DFT results

r2SCAN run on ZrNi4Si2 in P42/mnm finished: reflectance at 450 nm = 46 %, reflectance at 550 nm = 51 %, reflectance at 633 nm = 60 %, reflectance at 650 nm = 62 %
r2SCAN+D3(BJ) run on AsP3 in R3m finished: 589 nm reflectivity = 38.06 %, RI at 589 nm = 3.834, k (589 nm) = 1.181, RI at 193 nm = 1.465, k (193 nm) = 2.930
r2SCAN+D3(BJ)-ATM run on Rb5AgSOTe in P4mm (remark: doubtful: it includes the strain energy of another functional's geometry) finished: formation energy per atom = -1.1 eV per atom
r2SCANh run on Bi₈O₂₈ScTa₄Y₃ in #10 finished: calculated bandgap energy = 3.4 eV
HSE06 run on Mg₃O₄Zn in #166 finished: calculated lowest direct bandgap = 5.26 eV
r2SCAN+rVV10 run on In₂Se₅ in #9 finished: hole effective mass at 5° from the a axis = 0.99 m₀, b-axis hole effective mass = 1.4 m₀, valence-band hole effective mass at an angle of 5° to the reciprocal axis c* = 5.0 m₀
r2SCAN run on AuBa₃Ge₂In₃ in #189 finished: hyperbolic bandwidth = 0.00 eV, interband ε_2 averaged over 800–2500 nm = 31
r2SCAN + spin-orbit coupling run on tetragonal CaO₃Ti, holes finished: largest ratio of power factor to scattering time at room temperature = 30 ×10¹⁰ W/(m K² s), largest ratio of power factor to scattering time at 600 K = 63 ×10¹⁰ W/(m K² s), largest ratio of power factor to scattering time at 900 K = 82 ×10¹⁰ W/(m K² s)
r2SCAN+rVV10 run on Ag₃Sc₃Te₈Ti in #166 finished: Ag 4d PDOS at E_F (states/eV/Ag atom) = 0.004, Sc 3d PDOS at E_F (states/eV/Sc atom) = 0.045, Ti 3d PDOS at E_F (states/eV/Ti atom) = 0.56, Te 5s PDOS at E_F (states/eV/Te atom) = 0.00, Te 5p PDOS at E_F (states/eV/Te atom) = 0.016
EAM (force field) run on Cu5PtNi2 in I4/mmm finished: V/N = 12 Å³ per atom
r2SCAN run on Ta3WMn4 in Pmmm finished: average partial charge on tantalum by Bader partitioning = 0.79 e, average partial charge on tungsten by Bader partitioning = -0.06 e, average partial charge on manganese by Bader partitioning = -0.58 e
HSE06 run on double perovskite O₆SbSmSr₂, hydrogen in an interstitial position (Hᵢ) (remark: 4f levels left out) finished: (1+/1−) defect level above the top of the valence band = 4.24 eV, (1+/1−) defect level below the bottom of the conduction band = 1.39 eV
HSE06 run on HgMgTe (Hg content 88.6%) in #216, chemically disordered alloy finished: calculated bandgap energy = 0.3 eV
PBEsol run on O₃SiZn in #72 (remark: doubtful: a label or description may not fit the structure that was computed) finished: average ε_∞ = 2.723
r2SCAN run on Al₄GaIr₅ in #123, on the lattice of Co5GaAl4 finished: calculated bandgap energy = 0.0 eV
r2SCAN run on FeHf₂PtSb₂ in #122 finished: max. thickness-shear k² = 0.9 %, largest effective transverse piezoelectric coefficient of a clamped film = 0.58 C/m2, largest energy harvesting figure of merit e_31,f²/ε = 1.4 GPa
r2SCAN + spin-orbit coupling run on Zn3SeS2 in Cc, electrons finished: largest ratio of power factor to scattering time at room temperature = 1.7 ×10¹⁰ W/(m K² s), largest ratio of power factor to scattering time at 600 K = 4.6 ×10¹⁰ W/(m K² s), largest ratio of power factor to scattering time at 900 K = 8.2 ×10¹⁰ W/(m K² s)
r2SCAN run on CoIn₄Sc₅ in #123 finished: reflectance at 450 nm = 51 %, reflectance at 550 nm = 49 %, reflectance at 633 nm = 45 %, reflectance at 650 nm = 45 %
r2SCAN+rVV10 run on BaEuI₄ in #15 finished: occupation n_5p per Ba atom = 6.0, centre of gravity of the occupied Ba 5p states with respect to the top of the valence band = -14.66 eV, occupation n_5d per Eu atom = 1.3, occupation n_4f per Eu atom = 7.0, centre of gravity of the occupied Eu 4f states with respect to the top of the valence band = -0.07 eV, occupation n_5p per I atom = 5.5
PBEsol run on Co₆MoTi₅ in #65 finished: magnetic moment = 0.5 Bohr magnetons per atom
r2SCAN run on YZr₃ in #63 finished: elastic constant C44 = 35.1 GPa, elastic constant C55 = 39.3 GPa, elastic constant C66 = 47.7 GPa
r2SCAN run on B₆Hf₂V in #191 finished: bulk resistivity times mean free path along the axis where the product is largest = 22.6 ×10⁻¹⁶ Ω m²
r2SCAN+U run on C₂FeLi₆MnO₁₄P₂ in #6 finished: V/N = 10 Å³ per atom
r2SCAN+rVV10 with HSE06 band edges run on PNF2 in Cmc21, N on F's site, in the growth that favours it most finished: midgap formation energy = 4.25 eV
PET-OMat-S (machine-learned potential) run on Al₄C₆Ti₃ in #166 finished: bulk elastic modulus = 191 GPa
HSE06 run on BaSr3Ti4O12 in I4mm, Sr 3d5/2 core level finished: binding energy with respect to the top of the valence band = 129.78 eV
LAK run on CoFe₂Ga in #216 finished: magnetic moment = 1.8 Bohr magnetons per atom [observed: CoFe2Ga (L2_1, Fm-3m): saturation moment per atom = 1.27 μB]
r2SCAN run on sinoite (N₂OSi₂), hydrogen-carbon pair (Hᵢ–C_{N}) (remark: C_N–H_i(-2) is lower with its parts further apart) finished: pairing energy ((C_{N}–Hᵢ)²⁻ formed from C_{N}¹⁻ + Hᵢ¹⁻, energy cost of separating the pair) = -0.61 eV
r2SCAN+rVV10 run on SnTe5 in P2/m finished: tin electric field gradient (V_zz) = -3.66 ×10²¹ V/m², EFG asymmetry parameter η at the Sn site = 0.49
r2SCAN run on CoGa₅Yb in #123 finished: mean vibrational wavenumber of the Yb sublattice = 120 1/cm, mean vibrational wavenumber of the Co sublattice = 207 1/cm, mean vibrational wavenumber of the Ga sublattice = 146 1/cm
r2SCAN run on Ni₃PdSe₆ in #146, neutral selenium monovacancy (V_{Se}) (site 2 of 2), 30-atom cell finished: mean outward NN displacement Δr around the defect = 0.043 Å, largest host-atom relaxation distance = 0.153 Å
r2SCAN run on AgCuF4 in I4/mcm finished: ratio of bulk modulus to shear modulus = 3.50, longitudinal acoustic velocity = 4.07 km s⁻¹, shear wave velocity = 1.85 km s⁻¹, Debye-averaged speed of sound = 2.08 km s⁻¹, Debye temp. = 266 K, minimum lattice thermal conductivity κ_min = 0.79 W m⁻¹ K⁻¹